At the DFT-r2SCAN level, MnTiVO4 in #8 (+1.6% biaxial strain parallel to (010), zero out-of-plane strain) shows a DOS spin polarization near EF of -14.31 % and a maximum spin magnetic moment on a single atom of 4.384 μB.